First-principles data

CdBaO2 (Pnma, no. 62), element: O, site: O2 / the Bethe-Salpeter equation for an X-ray absorption spectrum (on r²SCAN's bands) (remark: at one of O's 2 sites) / BSE absorption cross-section at the first O K-edge peak: 1.46 Mb